DFT results

MACE-MPA-0 (machine-learned potential) predicts that rock-salt PbTe [Fm-3m] has a unit cell volume of 283.0 Å³, a number of atoms in the cell of 8 and a volume per atom of 35.37 Å³.